| compound | symmetry | system | theory | remark | result |
|---|---|---|---|---|---|
| Eu(CO3)F | C2 | - | HSE06 | - | theoretical band gap 2.25 eV |
| Sr2Ga7Ge | P-4m2 | - | r2SCAN | - | permittivity at 633 nm (ε1) 2.2; permittivity at 633 nm (ε2) 25 |
| Ca3Si8P14 | P21/c | point defect V_P, 4e Wyckoff site, (x, y, z) = (0.16, 0.55, 0.87) | r²SCAN with HSE06 band edges | further charges may be stable | zero phonon line (electron capture at charge +1) 0.81 eV; classical barrier to nonradiative capture (electron capture at charge +1) 0.03 eV |
| Rb2ZrW3O12 | C2 | - | r2SCAN | - | nearest neighbours (W–O) 1.78 Å; nearest neighbours (Zr–O) 2.08 Å; nearest neighbours (Rb–O) 2.92 Å |
| ZrMoO4 | I41/amd | - | r²SCAN+U | - | bulk over shear modulus 1.92; longitudinal sound speed 8.33 km/s; transverse sound speed 4.62 km/s; mean sound speed 5.14 km/s; Debye temperature 699 K; minimum lattice thermal conductivity 2.0 W/(m K) |
| LaGa2Al2 | I4/mmm | - | r2SCAN | - | percent change of axes for 1 percent of volume (a) 0.34; percent change of axes for 1 percent of volume (c) 0.33 |
| Ag2Au2In | C2/m | - | r2SCAN | - | plasma frequency 7.24 eV; rms Fermi velocity 11.7 ×10⁵ m/s; resistivity times mean free path 11.4 ×10⁻¹⁶ Ω m²; lowest plasma frequency 6.65 eV; highest plasma frequency 7.75 eV; resistivity times mean free path along best axis 10.1 ×10⁻¹⁶ Ω m² |
| Zr3AlO | Pm-3m | - | r2SCAN | - | density 6.02 g/cm³; cohesive energy 5.97 eV/atom; states at Fermi level 1.005 per eV per atom |
| Co8Zn | I4/mmm | - | r2SCAN | - | plasma frequency 6.18 eV; rms Fermi velocity 5.15 ×10⁵ m/s; resistivity times mean free path 8.73 ×10⁻¹⁶ Ω m²; lowest plasma frequency 6.12 eV; highest plasma frequency 6.30 eV; resistivity times mean free path along best axis 6.35 ×10⁻¹⁶ Ω m² |
| Imm2 Cu2SnTe3(010) contact on Pnma SrCaSi(100) | - | - | r²SCAN+rVV10 with HSE06 band edges | this method failed a lab check: a barrier's change between two metals on one substrate | electron barrier 0.72 eV; hole barrier 0.12 eV |
| BaHf(AsO4)2 | P-3 | - | HSE06 | - | theoretical band gap 6.12 eV |
| Cs2Mo3As3 (21-30) surface | P-6m2 | top layer As, then As (out of MoAs), Mo, Mo (out of CsMoAs), Cs, As (out of CsAs2) and Mo | r²SCAN+rVV10 | - | work function 3.84 eV |
| SrCaBeP2 | Cmc21 | - | EV93 | - | hole mass (harmonic mean over directions) 0.437 m_e |
| Ba2TeH2 | I4/mmm | - | PBEsol | - | theoretical band gap 1.56 eV |
| SiSe2 | I-42d | - | r²SCAN+rVV10 | - | mean phonon frequency (Si) 364 cm-1; mean phonon frequency (Se) 146 cm-1 |
| BaFe2PAs | I4mm | +1.5% uniaxial strain along [100], other dimensions held | r2SCAN | - | lowest optical phonon at the zone centre (negative if imaginary) 92.28 cm⁻¹ |
| ZnS | P3m1 | point defect O_S, 1a site at x = 0, y = 0, z = 0.34, growth conditions giving the lowest defect formation energy | r²SCAN with HSE06 band edges | - | formation energy with Fermi level in mid gap 0.62 eV |
| Sc3Si | P63/mmc | - | r2SCAN | - | lowest optical phonon at the zone centre (negative if imaginary) 78.39 cm⁻¹ |
| Ba3V4O13 | C2/c | hole-type charge carriers | HSE06+SOC | The holes are so heavy that they may hop rather than move in bands, which the calculation assumes | Seebeck coefficient at 300 K (doping 1e+18 per cm³) 755 μV/K; Seebeck coefficient at 300 K (doping 1e+19 per cm³) 556 μV/K; Seebeck coefficient at 300 K (doping 1e+20 per cm³) 357 μV/K; Seebeck coefficient at 300 K (doping 1e+21 per cm³) 151 μV/K |
| Ca3Pd2Au7 | R-3m | - | r2SCAN | - | plasma frequency 4.47 eV; rms Fermi velocity 6.77 ×10⁵ m/s; resistivity times mean free path 18.0 ×10⁻¹⁶ Ω m²; lowest plasma frequency 3.88 eV; highest plasma frequency 4.74 eV; resistivity times mean free path along best axis 16.7 ×10⁻¹⁶ Ω m² |
| wurtzite BeSe | P63mc | Se vacancy, in the growth that favours it most | r²SCAN with HSE06 band edges | further charges may be stable | formation energy with Fermi level in mid gap 3.35 eV |
| Ba5Mg4Ga | P4/mmm | - | r2SCAN | - | reflectance (450 nm) 52 %; reflectance (550 nm) 56 %; reflectance (633 nm) 52 %; reflectance (650 nm) 51 % |
| BaErMn2O5 | P4/nmm | - | r²SCAN+U | 4f moments left out | log moment slope with log volume 0.08; hydrostatic bulk modulus 124 GPa |
| Cu alloyed with O (T = 550 K) | - | - | r2SCAN | - | free energy of segregation to grain boundaries -0.853 eV; segregation energy at the deepest site -1.21 eV; volume added per dissolved atom 11.5 Å³ |